KBiS2 (P-3m1) by PBEsol → unit cell volume 107.6 Å³, number of atoms in the cell 4
YPo (Fm-3m) by r²SCAN → unit-cell volume (8 atoms) 254.4 Å³
Ni-Cu-Al compound Ni4CuAl3 (#123) by optB86b-vdW → unit cell volume (8 atoms) 93.49 Å³
Te (#152) by LDA → unit cell volume 93.14 Å³, number of atoms in the cell 3, volume per atom 31.05 Å³
Y2PtCu (Amm2) by r²SCAN → unit-cell volume 175.0 Å³, number of atoms in the cell 8, volume per atom 21.88 Å³
wurtzite-stannite Cu2CdGeS4 (Pmn21) by PBE → cell volume V 326.6 Å³, number of formula units Z 2
Ca2FeOsO6 (calcium iron osmium oxide) (#33) by r2SCAN+U → volume of the unit cell (40 atoms) 456.4 Å³, volume per atom 11.41 Å³
ordered FeAl1.5Ga0.5 (#5) by r²SCAN → volume of the unit cell 150.6 Å³, number of atoms in the cell 12
Ge1 N2 O1 Ti1 (#9) by HSE06 → unit cell volume (20 atoms) 306.7 Å³, volume per atom 15.34 Å³
Hg2SnCl6 (mercury tin chloride) (#15) by r2SCAN+rVV10 → unit cell volume 1045 Å³, number of formula units Z 4
Sr3Al2O5Te (P4/mmm) by r²SCAN → conventional cell volume (Z = 1) 166.1 Å³, volume per atom 15.10 Å³
InMo3N5 (indium molybdenum nitride) (#194) by r²SCAN → unit cell volume (36 atoms) 397.4 Å³, volume per atom 11.04 Å³
Rb2MnF5 (rubidium manganese fluoride) (#123) by LDA+U (remark: not the ground state) → unit cell volume (Z = 1) 136.4 Å³
NaAgPbSe2 (sodium silver lead selenide) (#13) by r²SCAN → conventional cell volume (Z = 2) 275.2 Å³
Pt1 S3 Se1 Zr1 (#8) by BEEF-vdW (remark: doubtful: it relaxed to a cell whose proportions differ from the given one's by over 8%) → unit cell volume (12 atoms) 287.7 Å³
AlP (aluminum phosphide) (#61) by r²SCAN → unit cell volume (Z = 8) 344.0 Å³
Y-Pt-In-Bi compound YPt2InBi (#129) by r²SCAN → volume of the unit cell 234.4 Å³, number of atoms in the cell 10
C10H10Cl4N2Pt (#12) by r2SCAN+D3(BJ) → conventional cell volume 617.1 Å³, number of atoms in the cell 54
YCu2InO4 (yttrium copper indium oxide) (#164) by MACE-MPA-0 (machine-learned potential) → cell volume V (Z = 1) 122.0 Å³, volume per atom 15.25 Å³
Al1 As1 Ga3 N2 P1 (#8) by PET-OMat-S (machine-learned potential) → unit cell volume (16 atoms) 260.5 Å³, volume per atom 16.28 Å³
scheelite-type LuVO4 (#88) by PET-OMat-S (machine-learned potential) → cell volume V (Z = 4) 277.6 Å³
Mn3CoSi6 (manganese cobalt silicide) (#116) by r²SCAN → volume of the conventional unit cell (20 atoms) 241.6 Å³
WMn3Al4Si4 (tungsten manganese aluminum silicide) (#12) by r²SCAN → unit cell volume 607.7 Å³, number of atoms in the cell 48
Mg1 O7 Si2 Sn1 (#5) by PBE → unit cell volume (22 atoms) 255.6 Å³